{"compound": "ZnSnBi2", "space_group": "I-42d", "system": "(110) facet, 4.6 Å slab", "method": "HSE", "surface ionization potential [eV]": 4.7}
{"compound": "KGdS2", "space_group": "R-3m", "system": "(10-14) facet", "method": "r²SCAN", "surface ionization potential [eV]": 5.0}